crystal  symmetry  method  result
rhombohedral Cs3Rb2Au5  R-3m  r2SCAN meta-GGA  volume of the unit cell (hexagonal axes, 30 atoms) 1367 Å³
Ta2NiPd3Au2  C222  BEEF-vdW  volume of the unit cell 255.2 Å³; number of formula units Z 2
ScPt2In  P4/mmm  HSE06 hybrid DFT  volume of the unit cell 70.46 Å³; number of atoms in the cell 4; volume per atom 17.61 Å³
rhombohedral Sn2HfSiO6  R3  r²SCAN+rVV10  volume of the unit cell (hexagonal axes, 30 atoms) 451.9 Å³
hexagonal AuSb  P63/mmc  PET-OMat-S (machine-learned potential)  volume of the unit cell (4 atoms) 97.37 Å³
GaZrS2  P63/mmc  r2SCAN meta-GGA  volume of the unit cell (Z = 2) 163.4 Å³
RhBe  Pm-3m  DFT (PBE)  volume of the unit cell (Z = 1) 21.50 Å³; volume per atom 10.75 Å³
C15 YFe2  Fd-3m  r²SCAN+D4  volume of the unit cell (Z = 8) 395.0 Å³
orthorhombic CuCrHfS4  Imma  r2SCAN meta-GGA  volume of the unit cell 521.6 Å³; number of formula units Z 4
orthorhombic K2AgVS4  Fddd  vdW-DF3-opt2  volume of the unit cell 1601 Å³; number of atoms in the cell 64
monoclinic In6N5P  Cm  DFT (PBEsol)  volume of the unit cell (24 atoms) 405.1 Å³; volume per atom 16.88 Å³
NbCl3Br  C2/m  r²SCAN+D3(BJ)  volume of the unit cell (Z = 4) 512.7 Å³
rhombohedral Ni3PtAs8  R-3  DFT (PBEsol)  volume of the unit cell (hexagonal axes, 36 atoms) 579.7 Å³
Ca2SSe  P-6m2  PBE+D3  volume of the unit cell (4 atoms) 119.8 Å³
tetragonal Ba3SnRuO7  I4mm  r2SCAN meta-GGA  volume of the unit cell (Z = 2) 357.8 Å³; volume per atom 14.91 Å³
MgTiIrAl  F-43m  SCAN+rVV10  volume of the unit cell 235.3 Å³; number of formula units Z 4; volume per atom 14.71 Å³